8H-ZnS (space group P63mc, hexagonal), Zn(S) defect, 2b site (1/3, 2/3, 0.22) by r²SCAN with HSE06 band edges -> emission FWHM at 300 K for hole capture in charge state +1 0.42 eV
K3Ge(OH)S3·H2O (space group P-1, triclinic), V(H) defect, on the 2i (0.36, 0.08, 0.38) site by r²SCAN with HSE06 band edges -> emission bandwidth at 300 K for electron capture by a center of charge 0 0.55 eV
Y2(CN2)3 (space group R-3c, rhombohedral), S(N) defect by r²SCAN with HSE06 band edges -> emission FWHM at 300 K for hole capture in charge state -1 0.69 eV
Mg4TiN4 (space group P-1), interstitial Mg by r²SCAN with HSE06 band edges (remark: further charges may be stable) -> emission FWHM at 300 K for hole capture in charge state +1 0.50 eV
GeAsSe (space group Pnna, orthorhombic), Cl(Se) defect by hybrid DFT (HSE06) -> emission FWHM at 300 K for hole capture in charge state 0 0.43 eV
β-GaAlO3, Mg(Ga) defect by DD-RSH-CAM (remark: further charges may be stable) -> emission bandwidth at 300 K for electron capture by a center of charge 0 0.84 eV
chalcopyrite BeSnAs2, O(As) defect by r²SCAN with HSE06 band edges -> emission FWHM at 300 K for hole capture in charge state -2 0.20 eV
KSb (space group P21/c, monoclinic), Te(Sb) defect, crystallographic site 4e, x/a = 0.32, y/b = 0.6, z/c = 0.29 by r²SCAN+rVV10 with HSE06 band edges -> emission bandwidth at 300 K for electron capture by a center of charge +1 0.31 eV
Sr2Ti3O8 (space group C2/m), Nb on Ti's site, site 4h at 0 0.27 0.5 by r²SCAN with HSE06 band edges (remark: further charges may be stable) -> emission FWHM at 300 K for hole capture in charge state 0 0.65 eV
ferroelectric LiNbO3 (space group R3c), W on Nb's site by hybrid DFT (HSE06) -> emission FWHM at 300 K for hole capture in charge state 0 0.72 eV
TaI2Cl2 (space group Immm, orthorhombic), Se(Cl) defect by r²SCAN+rVV10 with HSE06 band edges -> emission FWHM at 300 K for hole capture in charge state -1 0.33 eV
BaNiO2 (space group Cmcm), Cl on O's site by r²SCAN with HSE06 band edges -> emission bandwidth at 300 K for electron capture by a center of charge +1 0.54 eV
Na2Ca3B5O8(SO4)2(OH)2Cl (space group C2/c, monoclinic), Li(Ca) defect, crystallographic site 4e, x/a = 0, y/b = 0.39, z/c = 0.25 by r²SCAN with HSE06 band edges (remark: further charges may be stable) -> emission bandwidth at 300 K for electron capture by a center of charge 0 0.98 eV
La2ScAlO6 (space group P21/c), N on O's site, site 4e at 0.33 0.23 0.04 by r²SCAN with HSE06 band edges (remark: further charges may be stable) -> emission bandwidth at 300 K for electron capture by a center of charge 0 0.62 eV
orthorhombic ZnSiN2 (space group Pna21), Zn vacancy by r²SCAN with HSE06 band edges (remark: further charges may be stable) -> emission bandwidth at 300 K for electron capture by a center of charge -1 0.58 eV
zinc-blende AlP (space group F-43m), Co on Al's site by r²SCAN with HSE06 band edges -> emission bandwidth at 300 K for electron capture by a center of charge 0 0.30 eV